First-principles data

CdMg7 (P-6m2) by PET-OMat-S (machine-learned potential) → unit cell volume 178.2 Å³, number of atoms in the cell 8
LN (LiNbO₃) (R3m, no. 160) by GGA-PBE → unit cell volume (hexagonal axes) 190.2 Å³, number of atoms in the cell 15